Computed values

crystal, space group, system, theory, remark, effective mass of electrons [m0]
Cl6RbU, R-3m, -, r²SCAN+U, -, 5.90
Mg2SnSiAs4, I-4, -, GLLB-SC, -, 0.15
HI6Np, C2/m, -, r²SCAN+rVV10, -, 3.80
LuSF, R-3m, +3.38% shear strain between [0001] and [11-20], TASK, doubtful, 0.55
CsGaVF6, P312, -, r²SCAN+U, -, 0.60
C6H12Te2, P-1, on the lattice of C6H12Se2, r²SCAN+D3(BJ), -, 1.46
CuNa5O2S, P4/mmm, -, r2SCAN, -, 0.66
GdNbO4, C2/c, -, r2SCAN, -, 2.10
I2K4O, I4/mmm, -, r²SCAN+rVV10, -, 0.37
B2CSe, I-42d, -, GLLB-SC, -, 0.34
AuCl5Fr2, I4mm, -, r²SCAN+rVV10, -, 3.00
K3O7Si2Tb, P63/mcm, -, r2SCAN, -, 0.58
Sc2S2Se, Immm, +1.5% shear strain between [001] and [100], HSE06, -, 0.45
baddeleyite-type HfO2, -, "+1.5% shear, axes [010] and [001]", r2SCAN, -, 1.38
AuF4Li, C2/c, -, r2SCAN, -, 3.80
Mg4CdSnS6, P2/m, on the lattice of Mg4CdZnS6, SCAN, -, 0.33
Bi2MgO4, C2/m, -, LAK, -, 0.63
SnCl2F2, P-1, -, r²SCAN+rVV10, -, 0.74
F4InNaZn, P21/m, -, r2SCAN, -, 0.87
O6Ra2WY, R-3m, -, r²SCAN+U, -, 1.20
Li2Ca2P6O18·8H2O, P-1, -, r2SCAN, -, 0.55
hexagonal Cl3MnRb, -, -, r²SCAN+U+rVV10, -, 9.90
BrCl5Cs2Pt, I4mm, -, r²SCAN+rVV10, -, 0.80
Al2Se2SrTe2, Cccm, -, r²SCAN+rVV10, -, 0.44